DFT results

Formula & Space group & Method & Calculated smallest direct band-gap energy E$_{g}$,dir [eV] & Calculated band gap with SOC [eV] \\
\hline
Cs$_{2}$Cu$_{3}$SnF$_{12}$ & #166 & HSE & 4.68 & 4.66 \\
C$_{22}$H$_{42}$Si$_{2}$ & #2 & HSE & 4.60 & 4.60 \\